Calculated properties

## V₃S₂ (No. 139)
SCAN+rVV10 results
cell volume: 145.2 Å³
number of formula units Z: 2

## rubidium(I) oxide (No. 166)
PBEsol results
volume of the conventional unit cell (hexagonal axes): 568.2 Å³
number of atoms in the cell: 18

## Hf₂Ga₂Sn (No. 43)
r2SCAN results
cell volume: 753.6 Å³
number of atoms in the cell: 40
volume per atom: 18.84 Å³

## SnPt3S8 (P-3m1)
r2SCAN+D3(BJ) results
unit cell volume (12 atoms): 237.3 Å³
volume per atom: 19.78 Å³

## LaCeN₂ (No. 166)
r2SCAN results
cell volume (hexagonal axes): 417.6 Å³
number of formula units Z: 6

## SrPtSi₃ (No. 107)
r2SCAN results
cell volume (10 atoms): 185.0 Å³

## CaReSiO₅ (No. 15)
r2SCAN results
cell volume (32 atoms): 384.0 Å³

## K₂ZnSn₂Se₆ (No. 130)
HSE06 results
volume of the conventional unit cell: 1394 Å³
number of formula units Z: 4

## barium titanium trisulfide (No. 194)
PBEsol results
unit cell volume (10 atoms): 218.3 Å³

## half-Heusler MnPtSn (F-43m)
rVV10 results
cell volume V (12 atoms): 245.5 Å³

## wurtzite HgTe (P63mc)
SCAN results
volume of the unit cell (Z = 2): 136.6 Å³

## alpha-titanium
optB88-vdW results
volume of the unit cell (2 atoms): 34.06 Å³

## NbWSi₂C₄ (No. 156)
PET-OMat-S (machine-learned potential) results
conventional cell volume (Z = 1): 96.41 Å³

## TlScF6 (R-3)
WC results
conventional cell volume (hexagonal axes, 24 atoms): 391.5 Å³
volume per atom: 16.31 Å³

## Pt₂Al₃ (No. 164)
PBE results
unit cell volume: 81.39 Å³
number of formula units Z: 1

## MnInGaS₄ (No. 156)
r2SCAN+U+rVV10 results
unit cell volume (Z = 1): 152.0 Å³
volume per atom: 21.71 Å³

## Fe₂CoGe (No. 216)
AM05 results
volume of the unit cell (Z = 4): 177.6 Å³
volume per atom: 11.10 Å³

## TiB (Pnma)
PBEsol results
cell volume (Z = 4): 83.21 Å³

## tungstia (No. 63)
r2SCAN+rVV10 results
unit-cell volume (Z = 8): 432.3 Å³
volume per atom: 13.51 Å³

## CrVO₃ (No. 161)
r2SCAN+U results
volume of the unit cell (hexagonal axes): 297.6 Å³
number of atoms in the cell: 30

## GdYbAl₆ (No. 107)
r2SCAN results
unit cell volume (16 atoms): 309.3 Å³
volume per atom: 19.33 Å³

## MgTa2O6 (Imm2)
PBE0 results
unit cell volume: 216.7 Å³
number of formula units Z: 2
volume per atom: 12.04 Å³

## CsMg₄Sb₃ (No. 123)
PBE results
cell volume: 263.4 Å³
number of atoms in the cell: 8
volume per atom: 32.92 Å³

## Ba₂LaTaO₆ (No. 12)
r2SCAN results
unit cell volume: 323.8 Å³
number of atoms in the cell: 20